Q: What does HSE06+SOC give for Cu3PO4 (#215)?
A: The 600 K thermoelectric power (TEP) without doping is -628 uV/K and the 900 K thermoelectric power (TEP) without doping is -446 uV/K.